Calculated properties

| Crystal | Space group | Method | Remark | E_compound − E_competing phases [meV per atom] |
|---|---|---|---|---|
| Li₂Fe₂Os₂O₉ | P-3c1, #165 | r2SCAN | with spin-orbit coupling | 33 |
| Au₃Ti₆N₄ | P-31m, #162 | r2SCAN | with spin-orbit coupling | 45 |
| VAsO₅ | P1, #1 | r2SCAN | - | 322 |